Crystal  Space group  Theory  Plasma energy ħω_p [eV]  rms electron group velocity at E$_F$ [×10⁵ m/s]  ρλ [×10⁻¹⁶ Ω m²]  Minimum plasma frequency [eV]  Highest plasma frequency ω$_p$ in any direction [eV]  Electrical resistivity times electron mean free path (ρ·λ) for transport along the best axis [×10⁻¹⁶ Ω m²]
Pr$_2$Pd$_2$In  #127  r2SCAN  3.54  4.39  18.9  3.34  3.89  17.1
MgScHfS$_4$  #74  r2SCAN  2.85  4.27  26.7  2.35  3.45  19.1
Pu$_2$MnSi$_2$  #12  r2SCAN  1.76  1.79  38.5  1.32  2.03  27.9
MgPd$_6$As$_2$  #12  r2SCAN  4.39  5.14  14.0  3.93  4.90  12.0
LaIrGeN  #129  r2SCAN  3.44  5.41  23.0  3.36  3.48  21.9
EuNi5In  R-3m  r2SCAN  2.80  2.07  15.7  2.22  3.05  13.5
La$_2$Au$_3$SnGe$_4$  #115  r2SCAN  3.94  5.65  20.0  2.37  4.52  16.0
Sc$_4$AuAsSe$_2$  #10  r2SCAN  2.80  3.34  22.2  2.68  2.88  21.2
La$_3$Cu$_4$In$_2$  #12  r2SCAN  2.99  3.45  20.8  2.41  3.66  14.9
YMg$_3$Cu$_3$  #176  r2SCAN  4.25  5.34  15.6  3.76  5.07  11.2
CaAgAl6  P4/mmm  r2SCAN  4.32  9.03  25.2  3.54  4.66  22.5
ordered Mg$_{0.5}$Zn$_{1.5}$Ag  #69  r2SCAN  6.91  12.0  13.0  6.09  7.32  11.8
Nb$_2$PtN  #63  r2SCAN  3.95  4.34  14.6  1.69  5.44  7.93
ZrPd$_9$Cu$_2$  #123  r2SCAN  3.64  2.95  13.6  3.45  3.73  13.6
LiTh$_2$Si$_2$  #127  r2SCAN  2.75  5.76  37.9  1.93  3.91  18.5
Fe$_3$Pd$_4$Au  #51  r2SCAN  4.86  5.05  14.5  4.69  5.02  12.4